DFT results

DFT (r2SCAN) run on TiVC2 in R-3m finished: lowest optical phonon frequency at Γ (imaginary shown as negative) = 218.8 cm⁻¹, basal-plane resistivity due to electron-phonon scattering at 300 K = 29.83 μΩ-cm, c-axis resistivity due to electron-phonon scattering at 300 K = 25.78 μΩ-cm, dimensionless electron–phonon coupling λ_el-ph = 0.580, electronic mean free path at T = 300 K = 3.964 nm
DFT (PBEsol) run on O6Pd2Zr in P-31m, trigonal, +1% axial strain along [1-100] at fixed cross-section finished: lowest optical phonon frequency at Γ (imaginary shown as negative) = 191.6 cm⁻¹